| Crystal | Symmetry | System | Functional | Remark | Result |
|---|---|---|---|---|---|
| orthorhombic BaGaIn2 | Amm2 | (010)-oriented surface, film 7.6 angstroms in thickness | HSE06 | doubtful: it includes the strain energy of another functional's geometry | surface energy 0.5 J/m2 |
| orthorhombic As2NbRh | Pnma | - | PBEsol | - | bulk modulus 180 GPa |
| CH3O4PZn | R-3 | - | r2SCAN+rVV10 shifted to the HSE06 gap | - | refractive index at 589 nm (across c) 1.67; refractive index at 589 nm (along c) 1.69 |
| Mo6ZnSi | Pm-3 | - | r2SCAN | metallic, and in good metals electrons carry most of the heat | electronic thermal conductivity by Wiedemann Franz at 300 K 33 W/(m K); bulk over shear modulus 1.90; longitudinal sound speed 6.75 km/s; transverse sound speed 3.76 km/s; mean sound speed 4.18 km/s; Debye temperature 508 K; minimum lattice thermal conductivity 1.3 W/(m K) |
| tetragonal Al2Fe2H12Na | P-4m2 | - | r2SCAN | - | energy of formation 0.1 eV/atom |
| trigonal silicon telluride | P-31m | 2D sheet, thickness 1 layer | LDA | - | density of states within about 0.2 eV of the Fermi level 0.437 states/eV per atom |
| tetragonal AsCu5Sn | P4/mmm | P_As, sublattice concentration 1/4 | HSE06 | - | substitution energy -0.3 eV |
| NiNb2O6 | P42/mnm | - | r2SCAN | - | energy of formation -2.6 eV/atom |
| orthorhombic PPdTe | Pbcn | - | r2SCAN+rVV10 | - | electron mass (along c) 0.43 m_e; electron mass (along b) 0.79 m_e; electron mass (along a) 1.6 m_e |
| monoclinic O10Pb2Se3V | P21/c | - | r2SCAN+U | - | effective density of valence states at 300 K 1.9e+20 per cm³; distance to the next valence band of its spin 0.00 eV; distance to the valence top of the other spin 0.76 eV |
| tetragonal Li2NaSe4Ta | P-42m | - | r2SCAN+rVV10 | - | volume 34 Å³/atom |
| rhombohedral LaMg2O6Ta | R-3 | - | r2SCAN | doubtful | hole mass (harmonic mean over directions) 2.715 m_e |